First-principles data

Task: estimate the r2SCAN result for the orthorhombic Pd2CuB(111) surface (#63).
Answer: work function Φ 4.60 eV

Task: estimate the r2SCAN result for the hexagonal Ti3O(20-21) surface (#191).
Answer: work function Φ 3.42 eV

Q: What does r2SCAN give for the tetragonal MgPd4Au3(101) surface (#139) (half a layer of Au termination above Pd and Mg)?
A: The work function Φ is 4.70 eV.

Q: What does r2SCAN give for the rhombohedral Co7Pt6(01-12) surface (#166)?
A: The work function Φ is 4.99 eV.

Q: What does r2SCAN give for the tetragonal SrPtAuSn2(001) surface (#129) (Pt termination above 2 Sn)?
A: The work function Φ is 4.83 eV.

Task: estimate the r2SCAN result for the cubic NpOs2(100) surface (#227) (half a layer of Os termination above Np).
Answer: work function Φ 3.32 eV

Task: estimate the r2SCAN result for the tetragonal GdAg2Si2(001) surface (#139) (half a layer of Ag termination above Si).
Answer: work function Φ 3.77 eV

Task: estimate the r2SCAN result for the orthorhombic HfCoGe(100) surface (#62) (Co termination above Ge).
Answer: work function Φ 4.81 eV

Q: What does r2SCAN give for the orthorhombic ZrNiIr(100) surface (#74) (nonmagnetic calculation)?
A: The work function Φ is 4.30 eV.

Q: What does LDA give for a (0001) thin film of VSn2 (~7 Å thick, outermost Sn replaced by Pb)?
A: The work function Φ is 4.28 eV.

Q: What does r2SCAN give for the tetragonal Ru2VSi(102) surface (#123)?
A: The work function Φ is 4.78 eV.

Task: estimate the r2SCAN result for the (101) surface of MnAu2 (I4/mmm) (ending in half a plane of Au over Au).
Answer: work function Φ 4.70 eV

Q: What does r2SCAN give for the (101) surface of YWC2 (Pnma)?
A: The work function Φ is 2.70 eV.

Q: What does r2SCAN give for the tetragonal Mn4CuAl4Ge(211) surface (#83)?
A: The work function Φ is 4.48 eV.

Task: estimate the r2SCAN result for the monoclinic Ca5Pt2(001) surface (#15) (Ca termination above Ca and CaPt).
Answer: work function Φ 2.77 eV

Task: estimate the r2SCAN result for the rhombohedral Hf5Al2C3(0001) surface (#166) (Hf termination above C).
Answer: work function Φ 4.69 eV